DFT results

largely disordered HfLa/a-ZrO<sub>2</sub> by r²SCAN (remark: a learned potential made the glass) => work function Φ of the detached electrode 2.983 eV, W<sub>sep</sub> (unrelaxed) 4.446 J/m^2
crystalline MoAlN<sub>2</sub>/a-ZrO<sub>2</sub> by r²SCAN (remark: a learned potential made the glass) => work function Φ of the detached electrode 2.958 eV, W<sub>sep</sub> (unrelaxed) 2.861 J/m^2
crystalline HfAlN<sub>2</sub>/a-ZrO<sub>2</sub>, with 4.5 O/nm² at the interface by r²SCAN (remark: a learned potential made the glass) => work function Φ of the detached electrode 5.241 eV
Ba3Cd on amorphous ZrO2 by r²SCAN (remark: a learned potential made the glass) => work function Φ of the detached electrode 2.360 eV